Mg$_{5}$La$_{6}$Ca in Cmmm by r²SCAN -> interband ε2 (0.5 eV) 57, interband ε2 (0.75 eV) 38, interband ε2 (1 eV) 37, interband ε2 (1.25 eV) 35, interband ε2 (1.5 eV) 30, interband ε2 (2 eV) 16